- TlMnO(OH)3 (C2): r2SCAN+U+rVV10 cell volume (36 atoms) 366.8 Å³, volume per atom 10.19 Å³
- La3Pt2Au4 (P-62m): r²SCAN cell volume V 207.5 Å³, number of formula units Z 1
- Ga2Al6N4Sb3As (Cm): PET-OMat-S (machine-learned potential) volume of the unit cell (32 atoms) 595.6 Å³
- KYS2 (P-3m1): PBEsol (remark: doubtful: it relaxed to a cell whose proportions differ from the given one's by over 8%) unit cell volume 101.8 Å³, number of formula units Z 1
- NbWMoS6 (Cm): PBE+D3(BJ) unit cell volume 314.9 Å³, number of atoms in the cell 18, volume per atom 17.49 Å³
- La2Rh4PdBi3 (P-4m2): MACE-MPA-0 (machine-learned potential) volume of the conventional unit cell 224.6 Å³, number of formula units Z 1
- MnNiF6 (R-3): r²SCAN cell volume (hexagonal axes) 273.9 Å³, number of formula units Z 3, volume per atom 11.41 Å³
- In3AlP2As2 (P3m1): HSE06 cell volume (8 atoms) 205.1 Å³, volume per atom 25.64 Å³
- Mg2Sn2STe3 (Pmmm): PBEsol conventional cell volume 213.9 Å³, number of formula units Z 1
- Tl3PuCl6 (P2_1/c): r2SCAN+rVV10 unit cell volume 625.2 Å³, number of formula units Z 2
- ZnInSiN3 (Cc): r²SCAN conventional cell volume 283.7 Å³, number of formula units Z 4, volume per atom 11.82 Å³
- Ga3Al2PAs4 (R3m): r²SCAN unit cell volume (hexagonal axes, 30 atoms) 668.8 Å³